DFT results

With r2SCAN + spin-orbit coupling, we obtain for Cu₂AlBSe₄ (space group I4̄) a undoped Seebeck coefficient (a, 900 K) of -648 μV/K and a undoped Seebeck coefficient (c, 900 K) of -549 μV/K.